DFT results

## CsK2TlCl4 (P2/m, No. 10), +1.5% (010) biaxial strain
DFT (PBEsol) results
computed band gap E_g: 3.99 eV

## ZrTe0.75Se2.25 (P21/m, No. 11), disordered solid solution
HSE06 hybrid DFT results
computed band gap E_g: 0.65 eV

## beryllium monoxide (P42/mnm, No. 136)
GW (G₀W₀@r²SCAN) results
computed band gap E_g: 10.75 eV
expt.: BeO (wurtzite, P63mc): band gap 10.59 eV

## W2O3(PO4)2 (Pnma, No. 62)
HSE06 hybrid DFT results
computed band gap E_g: 3.98 eV

## Cr2TiO8 (P-3m1, No. 164)
r²SCAN+U+rVV10 results
computed band gap E_g: 1.92 eV

## La5MgTe8 (I-4, No. 82)
r²SCAN+rVV10 results
computed band gap E_g: 0.00 eV

## GaMo4S8 (F-43m), on the r2SCAN structure
PBE0 results
computed band gap E_g: 1.56 eV

## GaAlPAs (R3m, No. 160)
SCAN+rVV10 results
computed band gap E_g: 1.56 eV

## MgZn4S3Te2 (I-4m2), on the lattice of MgCd4S3Te2
HSE06 hybrid DFT results
computed band gap E_g: 1.65 eV

## Pd2InAl (P4/mmm)
r²SCAN+SOC results
computed band gap E_g: 0.00 eV

## Cd2Mn(PO4)2 (P-1, No. 2)
HSE06 hybrid DFT results
computed band gap E_g: 3.33 eV

## CuAg4 (Immm)
HSE06 hybrid DFT results
computed band gap E_g: 0.00 eV